When Sr₃H₅F [Cmcm, #63] is calculated with r2SCAN+SOC, the valence-band spin splitting is 0.00 meV, the k-linear spin-splitting coefficient of the valence band is 0.00 eV Å, the conduction-band spin splitting Δ_c is 0.00 meV and the spin-splitting coefficient α for conduction electrons is 0.00 eV Å. When intermetallic ScVNi₂Sn₂ [Pmn2₁, #31] is calculated with r2SCAN+SOC, the valence-band spin splitting is 0.00 meV, the k-linear spin-splitting coefficient of the valence band is 0.11 eV Å, the conduction-band spin splitting Δ_c is 0.00 meV and the spin-splitting coefficient α for conduction electrons is 0.11 eV Å. When KCaAlH₆ (potassium calcium aluminum hydride) [P312, #149] is calculated with r2SCAN+SOC, the valence-band spin splitting is 8 meV and the conduction-band spin splitting Δ_c is 0.00 meV. When BaScSe₃ (barium scandium selenide) [C2/m, #12] is calculated with r2SCAN+SOC, the valence-band spin splitting is 0.00 meV, the k-linear spin-splitting coefficient of the valence band is 0.00 eV Å, the conduction-band spin splitting Δ_c is 0.00 meV and the spin-splitting coefficient α for conduction electrons is 0.00 eV Å. We ran r2SCAN+SOC on AlVO4-type AlPO4 [P-1] and found that its valence-band spin splitting is 0.00 meV, its k-linear spin-splitting coefficient of the valence band is 0.00 eV Å, its conduction-band spin splitting Δ_c is 0.00 meV and its spin-splitting coefficient α for conduction electrons is 0.00 eV Å. We ran r2SCAN+SOC on AuSbS₂ [P1̄, #2] and found that its valence-band spin splitting is 0.00 meV, its k-linear spin-splitting coefficient of the valence band is 0.00 eV Å, its conduction-band spin splitting Δ_c is 0.00 meV and its spin-splitting coefficient α for conduction electrons is 0.00 eV Å. We ran r2SCAN+SOC on SiO₂ [P2₁3, #198] and found that its valence-band spin splitting is 1 meV and its conduction-band spin splitting Δ_c is 0.00 meV. When KLiBr2 [Cmcm] is calculated with r2SCAN+SOC, the valence-band spin splitting is 0.00 meV, the k-linear spin-splitting coefficient of the valence band is 0.00 eV Å, the conduction-band spin splitting Δ_c is 0.00 meV and the spin-splitting coefficient α for conduction electrons is 0.00 eV Å. When C₅H₈O₃ [C2/c, #15] is calculated with r2SCAN+SOC, the valence-band spin splitting is 0.00 meV, the k-linear spin-splitting coefficient of the valence band is 0.00 eV Å, the conduction-band spin splitting Δ_c is 0.00 meV and the spin-splitting coefficient α for conduction electrons is 0.00 eV Å. When RbTiF₅ (rubidium titanium fluoride) [Imma, #74] is calculated with r2SCAN+SOC, the valence-band spin splitting is 0.00 meV, the k-linear spin-splitting coefficient of the valence band is 0.00 eV Å, the conduction-band spin splitting Δ_c is 0.00 meV and the spin-splitting coefficient α for conduction electrons is 0.00 eV Å. We ran r2SCAN+SOC on ZnGa2Te3S [P1] and found that its valence-band spin splitting is 15 meV, its k-linear spin-splitting coefficient of the valence band is 0.45 eV Å, its conduction-band spin splitting Δ_c is 9 meV and its spin-splitting coefficient α for conduction electrons is 0.42 eV Å. When CaCd₂Br₆ (calcium cadmium bromide) [C2/m, #12] is calculated with r2SCAN+SOC, the valence-band spin splitting is 0.00 meV, the k-linear spin-splitting coefficient of the valence band is 0.00 eV Å, the conduction-band spin splitting Δ_c is 0.00 meV and the spin-splitting coefficient α for conduction electrons is 0.00 eV Å. We ran r2SCAN+SOC on Ti₂(PO₄)₂(SeO₄) [Cc, #9] and found that its valence-band spin splitting is 0.00 meV and its conduction-band spin splitting Δ_c is 0.00 meV. When RbYBe₂Br₈ (rubidium yttrium beryllium bromide) [R3̄, #148] is calculated with r2SCAN+SOC, the valence-band spin splitting is 0.00 meV, the k-linear spin-splitting coefficient of the valence band is 0.00 eV Å, the conduction-band spin splitting Δ_c is 0.00 meV and the spin-splitting coefficient α for conduction electrons is 0.00 eV Å. When Cd₄Be₃Si₃O₁₂Se [P4̄3n, #218] is calculated with r2SCAN+SOC, the valence-band spin splitting is 0.00 meV and the conduction-band spin splitting Δ_c is 0.00 meV. When RbLiTiO₃ (rubidium lithium titanium oxide) [Cmcm, #63] is calculated with r2SCAN+SOC, the valence-band spin splitting is 0.00 meV, the k-linear spin-splitting coefficient of the valence band is 0.00 eV Å, the conduction-band spin splitting Δ_c is 0.00 meV and the spin-splitting coefficient α for conduction electrons is 0.00 eV Å. When BaSnF₄ (barium tin fluoride) [R3̄m, #166] is calculated with r2SCAN+SOC, the valence-band spin splitting is 0.00 meV, the k-linear spin-splitting coefficient of the valence band is 0.00 eV Å, the conduction-band spin splitting Δ_c is 0.00 meV and the spin-splitting coefficient α for conduction electrons is 0.00 eV Å. When Cs₂LiSrBr₅ (cesium lithium strontium bromide) [Cmc2₁, #36] is calculated with r2SCAN+SOC, the valence-band spin splitting is 1 meV, the k-linear spin-splitting coefficient of the valence band is 0.06 eV Å and the conduction-band spin splitting Δ_c is 0.00 meV. We ran r2SCAN+SOC on beta-Ga₂O₃ [C2/m, #12] and found that its valence-band spin splitting is 0.00 meV, its k-linear spin-splitting coefficient of the valence band is 0.00 eV Å, its conduction-band spin splitting Δ_c is 0.00 meV and its spin-splitting coefficient α for conduction electrons is 0.00 eV Å. We ran r2SCAN+SOC on BaHfSe₃ (barium hafnium selenide) [C2/c, #15] and found that its valence-band spin splitting is 0.00 meV, its k-linear spin-splitting coefficient of the valence band is 0.00 eV Å, its conduction-band spin splitting Δ_c is 0.00 meV and its spin-splitting coefficient α for conduction electrons is 0.00 eV Å. We ran r2SCAN+SOC on CaAu2GeSe2S2 [C2] and found that its valence-band spin splitting is 21 meV, its k-linear spin-splitting coefficient of the valence band is 0.20 eV Å, its conduction-band spin splitting Δ_c is 5 meV and its spin-splitting coefficient α for conduction electrons is 0.27 eV Å. When CN₃SO₂F₃ [P2₁/c, #14] is calculated with r2SCAN+SOC, the valence-band spin splitting is 0.00 meV, the k-linear spin-splitting coefficient of the valence band is 0.00 eV Å, the conduction-band spin splitting Δ_c is 0.00 meV and the spin-splitting coefficient α for conduction electrons is 0.00 eV Å. When C₆H₇Br₂N [P2₁/c, #14] is calculated with r2SCAN+SOC, the valence-band spin splitting is 0.00 meV, the k-linear spin-splitting coefficient of the valence band is 0.00 eV Å, the conduction-band spin splitting Δ_c is 0.00 meV and the spin-splitting coefficient α for conduction electrons is 0.00 eV Å. We ran r2SCAN+SOC on TlBiW₂O₈ (thallium bismuth tungsten oxide) [C2/c, #15] and found that its valence-band spin splitting is 0.00 meV, its k-linear spin-splitting coefficient of the valence band is 0.00 eV Å, its conduction-band spin splitting Δ_c is 0.00 meV and its spin-splitting coefficient α for conduction electrons is 0.00 eV Å.